Simulation summary

1. tetragonal WPd3Cu2 [P4/mmm, tetragonal]: DFT-PBEsol volume 13.6 Å³/atom
2. Fm-3m Cs2ZrCl6(110) on I-42d CuGaS2(110): r2SCAN+rVV10 with HSE06 band edges valence band offset ΔEv (positive if lower in CuGaS2) -3.12 eV, conduction band offset ΔEc (positive if lower in CuGaS2) -0.382 eV
3. hexagonal TaNF2 [P-6m2, hexagonal]: r2SCAN+rVV10 calculated density 5.69 g/cm³, energy relative to the most stable decomposition products 164 meV per atom, atomisation energy per atom 6.18 eV atom⁻¹
4. Cu2GaAlO4 [P-3m1], Ho on Cu's site, in the growth that favours it most: r2SCAN with HSE06 band edges (remark: further charges may be stable) midgap formation energy 5.30 eV
5. tetragonal CsRb2AsS4 [I-42m, tetragonal]: r2SCAN+rVV10 hole effective mass in the ab plane 2.2 m_e, hole effective mass along the c axis 36 m_e
6. tetragonal ordered W0.5Mo0.5Si2 [P4/mmm, tetragonal]: DFT-r2SCAN absorption cross section per unit volume of a small sphere in water from 400 to 700 nm 3.1 μm²/μm³, absorption cross section per unit volume of a small sphere in water from 700 to 1350 nm 1.3 μm²/μm³
7. triclinic C18H10CuN4O4 [P-1, triclinic]: r2SCAN+rVV10 hole effective density of states (Nv) at room temperature 1.2e+21 per cm³, VB1–VB2 splitting in the spin channel of the VBM 0.03 eV
8. Nd2Fe15Al2 [R-3m], double counting: fixed, bands: r2scan, kelvin: 300: r2SCAN+DMFT at 300 K with a fixed double counting, paramagnetic (remark: 4f levels left out; 4f moments left out) DMFT spectral gap in the paramagnetic state 0.0 eV, max. long-lived local moment mz (DMFT, PM phase) 1.29 Bohr magnetons, maximum DMFT instantaneous local moment √⟨m_z²⟩ 2.21 Bohr magnetons
9. rhombohedral ordered Mg0.2Cd0.8S [R3m, rhombohedral], hole carriers: r2SCAN with spin–orbit coupling Seebeck coefficient (1e+18 cm⁻³ doping, 900 K) 717 uV/K, Seebeck coefficient (1e+19 cm⁻³ doping, 900 K) 519 uV/K, Seebeck coefficient (1e+20 cm⁻³ doping, 900 K) 324 uV/K, Seebeck coefficient (1e+21 cm⁻³ doping, 900 K) 158 uV/K
10. triclinic Ca3Mn3N5 [P-1, triclinic]: r2SCAN shifted to the HSE06 gap calculated absorption edge offset above Eg 0.05 eV, optical absorption edge at 10 μm⁻¹ (direct transitions only) 1.41 eV, linear absorption coefficient (direct transitions, 589 nm) 24 per μm, photovoltaic efficiency limit of a 0.5 μm film from direct optical transitions 31.9 %
11. K2NiH4 [I4/mmm]: RPA@r2SCAN E_f -0.10 eV atom⁻¹
12. tetragonal MgZrSb [P4/nmm, tetragonal]: DFT-r2SCAN ⟨q_Bader⟩(Mg) 1.52 e, ⟨q_Bader⟩(Zr) 0.57 e, ⟨q_Bader⟩(Sb) -2.03 e
13. tetragonal Y2TaIr4Ga3 [P-4m2, tetragonal]: DFT-r2SCAN electron occupation of the 4s subshell per gallium atom 1.1, mean energy of the filled gallium 4s states measured from the Fermi level -7.40 eV, electron occupation of the 4p subshell per gallium atom 2.4, mean energy of the filled gallium 4p states measured from the Fermi level -3.45 eV
14. NbS3-I: DFT-r2SCAN compression modulus 32 GPa
15. high-pressure CsB5O8: DFT-r2SCAN main component Vzz of the EFG tensor at Cs 2.56 ×10²¹ V/m², η of the EFG at Cs 0.58, magnitude of CQ(Cs) 0.212 MHz, max. NQR freq. (Cs) 0.044 MHz
16. tetragonal Sr4SnS5 [I4, tetragonal], mobile electrons: HSE06 with spin–orbit coupling (S²σ/τ)_max at room temperature subject to abs(S) ≥ 100 μV/K 31 ×10¹⁰ W/(m K² s)